With r²SCAN+rVV10, we obtain for hexagonal Be(10-10) on a rhombohedral ScBO₃(10-14) substrate a d_min (film–substrate) of 1.62 Å and an interfacial dipole energy of 0.92 eV.
With r²SCAN+rVV10, we obtain for tetragonal MoO₂(100) on a hexagonal GaN(10-10) substrate a d_min (film–substrate) of 1.91 Å and an interfacial dipole energy of 1.08 eV.
Calculations on cubic CoSi(111) on a rhombohedral SmSI(0001) substrate with r²SCAN+rVV10 yield a d_min (film–substrate) of 2.64 Å and an interfacial dipole energy of 1.14 eV.
With r²SCAN+rVV10, we obtain for Pnma Sr3SiO(100) on I-42d SiO2(100) a d_min (film–substrate) of 2.30 Å.
With r²SCAN+rVV10, we obtain for hexagonal Nb₃Te₄(10-10) on a tetragonal InGaP₂(001) [zincblende (100)] substrate a d_min (film–substrate) of 2.58 Å and an interfacial dipole energy of -0.53 eV.
With r²SCAN+rVV10, we obtain for Pm-3m PrMg(100) on C2/m As2Te3(100) a d_min (film–substrate) of 2.66 Å and an interfacial dipole energy of -2.11 eV.
With r²SCAN+rVV10, we obtain for Pm-3m AuZn(110) on Cmc21 Zn2PN3(100) a d_min (film–substrate) of 2.01 Å and an interfacial dipole energy of 0.78 eV.
Calculations on bcc Na(100) on a cubic AlP(110) substrate with r²SCAN+rVV10 yield a d_min (film–substrate) of 2.77 Å and an interfacial dipole energy of -2.08 eV.
Calculations on Td-WTe₂(001) on a cubic BeSe(111)B substrate, fit 4 with r²SCAN+rVV10 yield a d_min (film–substrate) of 2.53 Å and an interfacial dipole energy of -1.13 eV.
Calculations on P63/mmc C(0001) on I-42d ZnSiAs2(110) with r²SCAN+rVV10 yield a d_min (film–substrate) of 3.33 Å and an interfacial dipole energy of -0.303 eV.
Calculations on tetragonal MnGa(001) on a cubic AlAs(110) substrate with r²SCAN+rVV10 yield a d_min (film–substrate) of 2.42 Å.
With r²SCAN+rVV10, we obtain for Fm-3m ErAs(100) on Fm-3m BaTe(100) a d_min (film–substrate) of 3.26 Å and an interfacial dipole energy of 0.542 eV.
With r²SCAN+rVV10, we obtain for hexagonal MoN(10-10) on a cubic CdS(100) substrate a d_min (film–substrate) of 2.28 Å and an interfacial dipole energy of -2.12 eV.
With r²SCAN+rVV10, we obtain for rock-salt LaBi(100) on a scheelite CaWO₄(001) substrate a d_min (film–substrate) of 2.41 Å and an interfacial dipole energy of 0.182 eV.
With r²SCAN+rVV10, we obtain for fcc Al(110) on an anti-Ruddlesden–Popper Ca₄Bi₂O(001) substrate, fit 2 a d_min (film–substrate) of 2.90 Å and an interfacial dipole energy of 0.875 eV.
Calculations on Fm-3m Al(100) on P4/nmm AgLaOS(102) with r²SCAN+rVV10 yield a d_min (film–substrate) of 1.79 Å and an interfacial dipole energy of 0.883 eV.
With r²SCAN+rVV10, we obtain for hexagonal Cd(0001) on an antifluorite Na₂O(111) substrate, fit 2 a d_min (film–substrate) of 2.29 Å and an interfacial dipole energy of 2.06 eV.
Calculations on I4/mmm WSi2(110) on R-3m Bi2Te3(0001) with r²SCAN+rVV10 yield a d_min (film–substrate) of 2.76 Å.
With r²SCAN+rVV10, we obtain for orthorhombic P(010) on a skutterudite IrSb₃(110) substrate a d_min (film–substrate) of 2.28 Å.
With r²SCAN+rVV10, we obtain for hexagonal ZrB₂(10-11) on an α-B₆O(10-11) substrate a d_min (film–substrate) of 1.87 Å and an interfacial dipole energy of -1.02 eV.
Calculations on fcc Al(100) on an orthorhombic Sr₂Sn(001) substrate with r²SCAN+rVV10 yield a d_min (film–substrate) of 3.04 Å and an interfacial dipole energy of 1.76 eV.
Calculations on tetragonal TiAl₃(101) on a monoclinic Y₂SiO₅(11-1) substrate with r²SCAN+rVV10 yield a d_min (film–substrate) of 1.77 Å and an interfacial dipole energy of 1.91 eV.
With r²SCAN+rVV10, we obtain for SiO₂(100) (P4₁2₁2) on an orthorhombic PbZrO₃(100) substrate a d_min (film–substrate) of 1.59 Å.
Calculations on rhombohedral Sb(0001) on a tetragonal BaAu₂O₄(110) substrate with r²SCAN+rVV10 yield a d_min (film–substrate) of 1.95 Å and an interfacial dipole energy of 0.17 eV.
Calculations on hexagonal Zr₅Al₃C(10-10) on a TiO₂(112) (I4₁/amd) substrate with r²SCAN+rVV10 yield a d_min (film–substrate) of 1.82 Å and an interfacial dipole energy of -0.81 eV.
Calculations on hexagonal Re(10-10) on a tetragonal BaTe₃(100) substrate with r²SCAN+rVV10 yield a d_min (film–substrate) of 2.65 Å and an interfacial dipole energy of -0.50 eV.
With r²SCAN+rVV10, we obtain for cubic TiRu(110) on a cubic Ge(100) substrate a d_min (film–substrate) of 2.44 Å and an interfacial dipole energy of 0.188 eV.
With r²SCAN+rVV10, we obtain for body-centered tetragonal In(101) on a trigonal Ag₂BaS₂(0001) substrate a d_min (film–substrate) of 2.81 Å and an interfacial dipole energy of -0.12 eV.
Calculations on hexagonal Ru₂B₃(10-12) on a tetragonal BaWO₄(101) substrate with r²SCAN+rVV10 yield a d_min (film–substrate) of 1.50 Å and an interfacial dipole energy of 2.42 eV.
With r²SCAN+rVV10, we obtain for tetragonal NbPd₃(112) on a β-KBiS₂(10-14) substrate a d_min (film–substrate) of 2.34 Å.
Calculations on fcc Au(110) on a spinel Mg₂GeO₄(110) substrate, fit 2 with r²SCAN+rVV10 yield a d_min (film–substrate) of 2.24 Å and an interfacial dipole energy of -0.736 eV.
Calculations on CsCl-type NdCd(110) on an orthorhombic AlGaN₂(100) [wurtzite (11-20)] substrate with r²SCAN+rVV10 yield a d_min (film–substrate) of 2.33 Å and an interfacial dipole energy of -1.06 eV.